Calculated properties

| Formula | Symmetry | System | Method | Remark | Result |
|---|---|---|---|---|---|
| MgNb4O10 | P1, no. 1 | p-type carriers | r²SCAN + spin-orbit coupling | The undoped crystal's own electrons and holes change the coefficient by 10 μV/K or more up to 10¹⁹ per cm³ at 600 K and up to 10²⁰ at 900 K, and the second set's often at heavier doping and lower temperature too. Those values, of which some even have their sign reversed, hang on the gap, and on giving electrons and holes the same relaxation time. r2SCAN usually makes a gap too narrow. HSE06 gives these bands a gap of 1.26 eV | maximum S²σ/τ at 300 K 16 ×10¹⁰ W/(m K² s); maximum S²σ/τ at 600 K 22 ×10¹⁰ W/(m K² s); maximum S²σ/τ at 900 K 20 ×10¹⁰ W/(m K² s) |
| C5H6BiCl4N | Cc, no. 9 | conduction-band electrons | HSE06 + spin-orbit coupling | - | maximum S²σ/τ at 300 K 5.4 ×10¹⁰ W/(m K² s); maximum S²σ/τ at 600 K 8.4 ×10¹⁰ W/(m K² s); maximum S²σ/τ at 900 K 8.6 ×10¹⁰ W/(m K² s) |
| monoclinic gallium(III) sulfide | Cc, no. 9 | conduction-band electrons | r²SCAN + spin-orbit coupling | - | highest power factor normalised by the relaxation time at 300 K with a Seebeck coefficient of magnitude no less than 100 microvolts per K 2.1 ×10¹⁰ W/(m K² s); highest power factor normalised by the relaxation time at 600 K with a Seebeck coefficient of magnitude no less than 100 microvolts per K 23 ×10¹⁰ W/(m K² s) |
| OsPS | P21/c | electrons | r²SCAN + spin-orbit coupling | The undoped crystal's own electrons and holes change the coefficient by 10 μV/K or more up to 10¹⁹ per cm³ at 900 K, and the second set's often at heavier doping and lower temperature too. Those values hang on the gap, and on giving electrons and holes the same relaxation time. r2SCAN usually makes a gap too narrow. HSE06 gives these bands a gap of 1.56 eV | highest power factor normalised by the relaxation time at 300 K with a Seebeck coefficient of magnitude no less than 100 microvolts per K 8.4 ×10¹⁰ W/(m K² s) |
| Ba8HfO24Ti7 | I4mm, no. 107 | conduction-band electrons | r²SCAN + spin-orbit coupling | - | maximum S²σ/τ at 300 K 7.0 ×10¹⁰ W/(m K² s); maximum S²σ/τ at 600 K 13 ×10¹⁰ W/(m K² s); maximum S²σ/τ at 900 K 20 ×10¹⁰ W/(m K² s) |
| K2HfF6 (potassium hexafluorohafnate) | C2/c, no. 15 | conduction-band electrons | r²SCAN + spin-orbit coupling | The electrons are so heavy that they may hop rather than move in bands, which the calculation assumes | maximum S²σ/τ at 300 K 7.6 ×10¹⁰ W/(m K² s); maximum S²σ/τ at 600 K 10 ×10¹⁰ W/(m K² s); maximum S²σ/τ at 900 K 9.4 ×10¹⁰ W/(m K² s) |
| Bi2O5Sr2 | P21/m, no. 11 | p-type carriers | r²SCAN + spin-orbit coupling | - | maximum S²σ/τ at 300 K 12 ×10¹⁰ W/(m K² s); maximum S²σ/τ at 600 K 29 ×10¹⁰ W/(m K² s); maximum S²σ/τ at 900 K 36 ×10¹⁰ W/(m K² s) |
| Ba2PbUO6 | Fm-3m | holes | HSE06 + spin-orbit coupling | - | maximum S²σ/τ at 300 K 22 ×10¹⁰ W/(m K² s); maximum S²σ/τ at 600 K 36 ×10¹⁰ W/(m K² s); maximum S²σ/τ at 900 K 40 ×10¹⁰ W/(m K² s) |
| NH4Al(CO3)(OH)2 (ammonium aluminum carbonate hydroxide) | Pnma, no. 62 | conduction-band electrons | HSE06 + spin-orbit coupling | - | maximum S²σ/τ at 300 K 3.3 ×10¹⁰ W/(m K² s); maximum S²σ/τ at 600 K 10 ×10¹⁰ W/(m K² s); maximum S²σ/τ at 900 K 18 ×10¹⁰ W/(m K² s) |
| Al2GeO4 | Ama2, no. 40 | conduction-band electrons | r²SCAN + spin-orbit coupling | - | maximum S²σ/τ at 300 K 13 ×10¹⁰ W/(m K² s); maximum S²σ/τ at 600 K 29 ×10¹⁰ W/(m K² s); maximum S²σ/τ at 900 K 40 ×10¹⁰ W/(m K² s) |
| N4SiSnZn2 | Pmn21, no. 31 | p-type carriers | HSE06 + spin-orbit coupling | - | maximum S²σ/τ at 300 K 15 ×10¹⁰ W/(m K² s); maximum S²σ/τ at 600 K 33 ×10¹⁰ W/(m K² s); maximum S²σ/τ at 900 K 49 ×10¹⁰ W/(m K² s) |
| BaTi2O5 (barium dititanate) | C2/m, no. 12 | p-type carriers | HSE06 + spin-orbit coupling | - | maximum S²σ/τ at 300 K 5.6 ×10¹⁰ W/(m K² s); maximum S²σ/τ at 600 K 8.3 ×10¹⁰ W/(m K² s); maximum S²σ/τ at 900 K 12 ×10¹⁰ W/(m K² s) |
| MgSb2Te4 | R-3m, no. 166 | p-type carriers | r²SCAN + spin-orbit coupling | The undoped crystal's own electrons and holes change the coefficient by 10 μV/K or more up to 10¹⁸ per cm³ at 600 K and up to 10¹⁹ at 900 K, and the second set's often at heavier doping and lower temperature too. Those values, of which some even have their sign reversed, hang on the gap, and on giving electrons and holes the same relaxation time. r2SCAN usually makes a gap too narrow. HSE06 gives these bands a gap of 0.48 eV | maximum S²σ/τ at 300 K 8.5 ×10¹⁰ W/(m K² s); maximum S²σ/τ at 600 K 32 ×10¹⁰ W/(m K² s); maximum S²σ/τ at 900 K 57 ×10¹⁰ W/(m K² s) |
| Ag2GeSiTe4 | Fmm2, no. 42 | conduction-band electrons | HSE06 + spin-orbit coupling | - | highest power factor normalised by the relaxation time at 300 K with a Seebeck coefficient of magnitude no less than 100 microvolts per K 2.2 ×10¹⁰ W/(m K² s) |
| GaC4N2H4Cl3 | C2/c, no. 15 | conduction-band electrons | r²SCAN + spin-orbit coupling | - | maximum S²σ/τ at 300 K 6.1 ×10¹⁰ W/(m K² s); maximum S²σ/τ at 600 K 6.6 ×10¹⁰ W/(m K² s); maximum S²σ/τ at 900 K 5.7 ×10¹⁰ W/(m K² s) |
| ZrSiTe (zirconium silicon telluride) | P4/nmm, no. 129 | conduction-band electrons | HSE06 + spin-orbit coupling | - | maximum S²σ/τ at 600 K 2.0 ×10¹⁰ W/(m K² s); maximum S²σ/τ at 900 K 1.7 ×10¹⁰ W/(m K² s) |
| Ba2CaMg2O16Si4Sr3 | Pm, no. 6 | conduction-band electrons | r²SCAN + spin-orbit coupling | - | maximum S²σ/τ at 300 K 3.4 ×10¹⁰ W/(m K² s); maximum S²σ/τ at 600 K 11 ×10¹⁰ W/(m K² s); maximum S²σ/τ at 900 K 20 ×10¹⁰ W/(m K² s) |
| In2SSe3Zn | P1, no. 1 | p-type carriers | HSE06 + spin-orbit coupling | - | maximum S²σ/τ at 300 K 8.6 ×10¹⁰ W/(m K² s); maximum S²σ/τ at 600 K 29 ×10¹⁰ W/(m K² s); maximum S²σ/τ at 900 K 51 ×10¹⁰ W/(m K² s) |
| BCaN3Sr2 | P4/mmm, no. 123 | conduction-band electrons | HSE06 + spin-orbit coupling | - | highest power factor normalised by the relaxation time at 900 K with a Seebeck coefficient of magnitude no less than 100 microvolts per K 13 ×10¹⁰ W/(m K² s) |
| Cs2S3Si | C2/m, no. 12 | p-type carriers | HSE06 + spin-orbit coupling | The holes are so heavy that they may hop rather than move in bands, which the calculation assumes | maximum S²σ/τ at 300 K 6.8 ×10¹⁰ W/(m K² s); maximum S²σ/τ at 600 K 7.6 ×10¹⁰ W/(m K² s); maximum S²σ/τ at 900 K 8.1 ×10¹⁰ W/(m K² s) |
| S3SbY | P21/m, no. 11 | p-type carriers | HSE06 + spin-orbit coupling | - | maximum S²σ/τ at 300 K 5.9 ×10¹⁰ W/(m K² s); maximum S²σ/τ at 600 K 16 ×10¹⁰ W/(m K² s); maximum S²σ/τ at 900 K 24 ×10¹⁰ W/(m K² s) |
| AgC3N2H6S | P-1, no. 2 | conduction-band electrons | r²SCAN + spin-orbit coupling | - | maximum S²σ/τ at 300 K 5.4 ×10¹⁰ W/(m K² s); maximum S²σ/τ at 600 K 12 ×10¹⁰ W/(m K² s); maximum S²σ/τ at 900 K 17 ×10¹⁰ W/(m K² s) |
| AsCuK2 | Cmcm, no. 63 | p-type carriers | r²SCAN + spin-orbit coupling | The undoped crystal's own electrons and holes change the coefficient by 10 μV/K or more up to 10¹⁸ per cm³ at 900 K, and the second set's often at heavier doping and lower temperature too. Those values hang on the gap, and on giving electrons and holes the same relaxation time. r2SCAN usually makes a gap too narrow. HSE06 gives these bands a gap of 1.87 eV | maximum S²σ/τ at 300 K 10 ×10¹⁰ W/(m K² s); maximum S²σ/τ at 600 K 19 ×10¹⁰ W/(m K² s); maximum S²σ/τ at 900 K 24 ×10¹⁰ W/(m K² s) |
| AgCSO3F3 (silver trifluoromethanesulfonate) | R-3, no. 148 | p-type carriers | r²SCAN + spin-orbit coupling | - | maximum S²σ/τ at 300 K 10 ×10¹⁰ W/(m K² s); maximum S²σ/τ at 600 K 15 ×10¹⁰ W/(m K² s); maximum S²σ/τ at 900 K 15 ×10¹⁰ W/(m K² s) |